{"compound": "SrCa2SbN", "space_group": "P4/mmm, No. 123", "system": "electron transport", "method": "HSE06 + spin-orbit coupling", "peak thermoelectric power factor per relaxation time at 300 K [×10¹⁰ W/(m K² s)]": 5.3, "peak thermoelectric power factor per relaxation time at 600 K [×10¹⁰ W/(m K² s)]": 14, "peak thermoelectric power factor per relaxation time at 900 K [×10¹⁰ W/(m K² s)]": 25}
{"compound": "Y2TiIr3Si4", "space_group": "P-4m2, No. 115", "method": "r²SCAN", "electron occupation of the 3p subshell per silicon atom": 2.9, "centroid of the occupied Si 3p PDOS (EF = 0) [eV]": -3.84}
{"compound": "Sr3CrTi2O9", "space_group": "C2/m, No. 12", "method": "r2SCAN+U", "energy separation to the next valence band of the same spin [eV]": 0.00}
{"compound": "GaAl6P7", "space_group": "R3, No. 146", "system": "V_{Al}^{0} (site 2 of 2), 28-atom cell, from the pure elements", "method": "PET-OMat-S (machine-learned potential)", "formation energy [eV]": 5.2}
{"compound": "ordered W0.5Mo0.5SeS", "space_group": "P-6m2, No. 187", "system": "Dy_{W}", "method": "HSE06", "remark": "further charges may be stable; 4f levels left out", "trap level Et − Ev (-/0) [eV]": 0.09, "trap depth Ec − Et (-/0) [eV]": 1.17}
{"compound": "CoNi5Pt2", "space_group": "I4/mmm, No. 139", "method": "r²SCAN", "interband ε2 averaged over 800–2500 nm": 43}
{"compound": "Sc3ZnAl7Ge", "space_group": "Pmmm, No. 47", "method": "r2SCAN, harmonic", "min. optical phonon freq. at Γ (DFT-r2SCAN, neg. if imag.) [cm-1]": 92, "max. phonon frequency at q = 0 (r2SCAN, without NAC) [cm-1]": 342, "ω_min at cell-doubling q-points (r2SCAN, negative if imaginary) [cm-1]": 54, "max. imag. phonon freq. (r2SCAN, listed as negative, 0 if none) [cm-1]": 0, "maximum phonon frequency (r2SCAN) [cm-1]": 348, "first moment of the normalized r2SCAN phonon density of states [cm-1]": 226}
{"compound": "C6H10N8S2", "space_group": "C2/c, No. 15", "method": "r2SCAN+rVV10", "volume per atom [Å3/atom]": 10}
{"compound": "LaPtZn", "space_group": "Pnma", "method": "r²SCAN", "size of the Zn NMR quadrupolar coupling CQ [MHz]": 6.24, "highest Zn NQR frequency [MHz]": 1.66}
{"compound": "rock-salt SrO", "space_group": "Fm-3m", "system": "Li on Sr's site, in the growth that favours it most", "method": "r2SCAN with HSE06 band edges", "remark": "further charges may be stable", "midgap formation energy [eV]": 0.49}
{"compound": "Y0.75La0.25VO4", "space_group": "I41/amd, No. 141", "system": "chemically disordered alloy", "method": "HSE06", "bandgap calculated with spin–orbit coupling (SOC) [eV]": 4.50, "computed bowing parameter b of the energy gap [eV]": 0.11}
{"compound": "weberite-type Y3TaO7", "space_group": "C2221, No. 20", "system": "V_{O}, site 8c at 0.18 0.37 0.54", "method": "r2SCAN with HSE06 band edges", "remark": "further charges may be stable", "trap level Et − Ev (-/2+) [eV]": 3.96, "trap depth Ec − Et (-/2+) [eV]": 1.18, "trap level Et − Ev (2-/-) [eV]": 4.49, "trap depth Ec − Et (2-/-) [eV]": 0.65}
{"compound": "BaSrFeRuO6", "space_group": "F-43m, No. 216", "system": "1 + 1 superlattice", "method": "HSE06", "remark": "not the ground state; doubtful: two programs disagree under PBEsol", "maximum local spin moment [μ_B]": 4.150}
{"compound": "Ni4RuGa5", "space_group": "P4/mmm, No. 123", "method": "r²SCAN", "formation energy from the elements [eV/atom]": -0.4}
{"compound": "Na3B5O8S", "space_group": "P21/c", "method": "r²SCAN", "me* [m₀]": 0.57}
{"compound": "Y2Pt3GaGe4", "space_group": "P-4m2, No. 115", "method": "r²SCAN", "mass density [g/cm³]": 10.1}
{"compound": "Sr (0001) deposited on Bi2O2Se (103)", "method": "r2SCAN+rVV10", "shortest nearest-neighbor distance across the interface [Å]": 2.32}
{"compound": "ordered TaGa0.75Al0.25", "space_group": "Pmm2, No. 25", "system": "+0.5% uniaxial strain along [001]", "method": "GGA-PBEsol", "electronic density of states near the Fermi level (within about 0.2 eV) [states/eV per atom]": 0.237, "total energy per atom referenced to zero strain [meV/atom]": 0.298, "tension-positive uniaxial stress [GPa]": 1.108}
{"compound": "Zn2WO4", "space_group": "C2/c, No. 15", "system": "W_{Zn}", "method": "r2SCAN with HSE06 band edges", "trap depth Ec − Et (2+/3+) [eV]": 1.81, "trap depth Ec − Et (+/2+) [eV]": 1.41, "trap depth Ec − Et (0/+) [eV]": 1.31}
{"compound": "HfPd12Au6", "space_group": "R-3, No. 148", "method": "r²SCAN", "average atomic basin volume of hafnium from Bader analysis [Å³]": 12.2, "average atomic basin volume of palladium from Bader analysis [Å³]": 15.5, "average atomic basin volume of gold from Bader analysis [Å³]": 17.3}
{"compound": "aluminum orthovanadate", "space_group": "C2221, No. 20", "method": "r²SCAN", "volume per atom [Å3/atom]": 21}
{"compound": "MoGa2B", "space_group": "Cmcm, No. 63", "method": "r²SCAN", "mass density [g/cm³]": 6.93, "cohesive energy (E_coh) [eV/atom]": 4.60, "DOS at EF [per eV per atom]": 0.283}
{"compound": "Ag2CO3", "space_group": "P21/m", "system": "Cl on O's site, site 2e at 0.97 0.25 0.96, in equilibrium with the phases into which the crystal would decompose", "method": "r2SCAN with HSE06 band edges", "remark": "further charges may be stable", "midgap formation energy [eV]": 2.50}
{"compound": "orthorhombic scandium molybdate", "system": "N_{O}, site 8d at 0.03 0.32 0.42", "method": "r2SCAN with HSE06 band edges", "PL FWHM (300 K, electron capture, initial charge 0) [eV]": 0.72}